Simulation summary

r²SCAN predicts that Lu1 Na1 O6 Yb4 (space group No. 12) has a unit cell volume of 321.1 Å³, a number of formula units Z of 2 and a volume per atom of 13.38 Å³.
GGA-PBEsol gives Bi1 Gd1 O2 S1 (space group No. 8) a unit cell volume (20 atoms) of 396.7 Å³.
optB88-vdW gives NaCl-type NdN a unit cell volume (8 atoms) of 137.2 Å³ and a volume per atom of 17.15 Å³.
r²SCAN+rVV10 predicts that C8H15ClFNO4 (space group P-1) has a unit cell volume of 545.4 Å³ and a number of atoms in the cell of 60.
SevenNet-l3i5 (machine-learned potential) predicts that Br1 H1 N2 Pb4 (space group No. 166) has a unit cell volume (hexagonal axes, 24 atoms) of 509.7 Å³ and a volume per atom of 21.24 Å³.
GGA-PBE predicts that Na2 O1 (space group No. 225) has a unit cell volume of 178.2 Å³ and a number of atoms in the cell of 12.
r²SCAN gives Ag5Se2Cl (space group C2/m) a unit cell volume (Z = 2) of 344.5 Å³ and a volume per atom of 21.53 Å³.
r²SCAN predicts that Ga1 In1 P1 Sb1 (space group No. 160) has a unit cell volume (hexagonal axes) of 326.8 Å³, a number of atoms in the cell of 12 and a volume per atom of 27.23 Å³.